Simulation summary

According to r2SCAN+rVV10, Na3Pr2HoSe6 (C2/m) has an electron DOS mass m$_{de}$ of 1.3 m0, an effective density of states in the conduction band at 300 K of 3.6e+19 per cm³, an energy offset of the second conduction band from the first of 0.34 eV, a hole effective mass m$_{h}$* of 1.1 m0, a m$_{h}$* (DOS) of 2.7 m0 and an effective valence band density of states (300 K) of 1.1e+20 per cm³.